Computed values

Measurements on GaF3 (R-3c) find a band gap of 9.8 eV. HSE06 gives GaF3 (space group No. 227) a calculated VBM–CBM gap of 7.93 eV.
HSE06 predicts that Ba2Ag2SeSF2 (space group P4mm) has a calculated minimum direct band gap of 2.38 eV and a calculated band gap with SOC of 2.33 eV.
HSE06 predicts that powellite (CaMoO4) (+1% biaxial strain in the (110) plane) has a frequency of the lowest Γ-point optical mode (negative values denote imaginary frequencies) of 112.4 cm⁻¹.
r2SCAN+rVV10 predicts that a film of NbFeSb(110) [F-43m] on La2O3(110) [Ia-3] has a separation work of 1.80 J/m², a minimum interfacial distance of 1.99 angstrom and an interface dipole potential of 2.93 eV.